First-principles data

| compound | symmetry | theory | result |
|---|---|---|---|
| InTl2K3O6 | No. 12 | DFT (r2SCAN) | nearest-neighbour In–O distance 2.23 Å; nearest-neighbour Tl–O distance 2.32 Å; nearest-neighbour K–O distance 2.69 Å |
| Ag2CuSr3 | No. 62 | DFT (r2SCAN) | nearest-neighbour Cu–Ag distance 2.68 Å; nearest-neighbour Sr–Cu distance 3.18 Å |
| C2H5N3OS | No. 14 | r2SCAN+rVV10 | nearest-neighbour H–N distance 1.01 Å; nearest-neighbour C–H distance 1.10 Å; nearest-neighbour C–O distance 1.23 Å; nearest-neighbour C–N distance 1.32 Å; nearest-neighbour C–S distance 1.70 Å |
| GdSeO3F | No. 2 | DFT (r2SCAN) | nearest-neighbour Se–O distance 1.67 Å; nearest-neighbour Gd–F distance 2.23 Å |
| LiPuO6As | No. 2 | DFT (r2SCAN) | nearest-neighbour As–O distance 1.67 Å; nearest-neighbour Pu–O distance 1.75 Å; nearest-neighbour Li–O distance 2.00 Å |
| ScPS4 | P21/c | r2SCAN+rVV10 | nearest-neighbour P–S distance 2.00 Å; nearest-neighbour Sc–S distance 2.56 Å |
| Ag4RuSc5 | No. 123 | DFT (r2SCAN) | nearest-neighbour Sc–Ru distance 2.79 Å; nearest-neighbour Sc–Ag distance 2.94 Å |
| PbPdF5 | C2/c | DFT (r2SCAN) | nearest-neighbour Pd–F distance 1.94 Å; nearest-neighbour Pb–F distance 2.45 Å |
| Rh4TiHf3 | No. 123 | DFT (r2SCAN) | nearest-neighbour Ti–Rh distance 2.69 Å; nearest-neighbour Hf–Rh distance 2.79 Å |
| V5Na3Se10 | No. 1 | DFT (r2SCAN) | nearest-neighbour V–Se distance 2.43 Å; nearest-neighbour Na–Se distance 2.89 Å |
| MoBaTlF6 | No. 163 | r2SCAN+U | nearest-neighbour Mo–F distance 2.07 Å; nearest-neighbour Ba–F distance 2.67 Å; nearest-neighbour Tl–F distance 2.72 Å |
| In2Au13 | No. 2 | DFT (r2SCAN) | minimum Au–Au interatomic distance 2.78 Å; nearest-neighbour Au–In distance 2.80 Å |
| NbVCu | P21/m | DFT (r2SCAN) | minimum V–V interatomic distance 2.56 Å; minimum Cu–Cu interatomic distance 2.60 Å; minimum Nb–Nb interatomic distance 2.61 Å |
| Mg2Tl3Cl7 | No. 65 | r2SCAN+rVV10 | nearest-neighbour Mg–Cl distance 2.42 Å; nearest-neighbour Tl–Cl distance 3.32 Å |
| Hf2Ni2Sn | P42/mnm | DFT (r2SCAN) | minimum Ni–Ni interatomic distance 2.51 Å; nearest-neighbour Hf–Ni distance 2.62 Å; nearest-neighbour Ni–Sn distance 2.78 Å |
| Co2CuBaF8 | No. 2 | r2SCAN+U | nearest-neighbour Cu–F distance 1.91 Å; nearest-neighbour Co–F distance 1.95 Å; nearest-neighbour Ba–F distance 2.62 Å |
| Ni4BaSi4 | No. 87 | DFT (r2SCAN) | nearest-neighbour Ni–Si distance 2.23 Å; nearest-neighbour Ba–Si distance 3.24 Å |
| C30H24N4 | P-1 | r2SCAN+rVV10 | nearest-neighbour H–N distance 1.02 Å; nearest-neighbour C–H distance 1.08 Å; nearest-neighbour C–N distance 1.34 Å |
| C38H32As2 | No. 5 | r2SCAN+rVV10 | nearest-neighbour C–H distance 1.08 Å; minimum C–C interatomic distance 1.39 Å; nearest-neighbour C–As distance 1.95 Å |
| Np3RbO9 | No. 6 | DFT (r2SCAN) | nearest-neighbour Np–O distance 1.90 Å; nearest-neighbour Rb–O distance 3.09 Å |
| AlCs3Ge2O7 | No. 15 | DFT (r2SCAN) | nearest-neighbour Ge–O distance 1.71 Å; nearest-neighbour Al–O distance 1.75 Å; nearest-neighbour Cs–O distance 2.92 Å |
| V2Mn3O8 | No. 64 | r2SCAN+U | nearest-neighbour V–O distance 1.71 Å; nearest-neighbour Mn–O distance 2.09 Å |
| Ag5Br5Cl2 | No. 2 | r2SCAN+rVV10 | nearest-neighbour Ag–Cl distance 2.55 Å; nearest-neighbour Ag–Br distance 2.58 Å |
| GdAuIn | P-62m | DFT (r2SCAN) | nearest-neighbour Au–In distance 2.84 Å; nearest-neighbour Gd–Au distance 3.10 Å |
| Hf6MnPt2 | Amm2 | DFT (r2SCAN) | nearest-neighbour Hf–Mn distance 2.53 Å; nearest-neighbour Hf–Pt distance 2.75 Å |
| Au2SrBa4O8 | No. 139 | DFT (r2SCAN) | nearest-neighbour Au–O distance 2.05 Å; nearest-neighbour Ba–O distance 2.70 Å; nearest-neighbour Sr–O distance 2.76 Å |
| Ga4Ir5Ru | No. 123 | DFT (r2SCAN) | nearest-neighbour Ir–Ga distance 2.62 Å; nearest-neighbour Ru–Ir distance 2.70 Å |
| MgPd2Cu | I4/mmm | DFT (r2SCAN) | nearest-neighbour Mg–Pd distance 2.62 Å; nearest-neighbour Pd–Cu distance 2.63 Å |
| La2SiO5 | No. 15 | DFT (r2SCAN) | nearest-neighbour Si–O distance 1.62 Å; nearest-neighbour La–O distance 2.34 Å |
| Ga3ZnRh4 | No. 166 | DFT (r2SCAN) | nearest-neighbour Rh–Ga distance 2.56 Å; nearest-neighbour Rh–Zn distance 2.61 Å |
| NiCuGa2 | Pnma | DFT (r2SCAN) | nearest-neighbour Cu–Ga distance 2.43 Å; nearest-neighbour Ni–Ga distance 2.47 Å |
| TiCu3NaTe4 | No. 215 | r2SCAN+rVV10 | nearest-neighbour Ti–Te distance 2.56 Å; nearest-neighbour Cu–Te distance 2.65 Å; nearest-neighbour Na–Te distance 2.82 Å |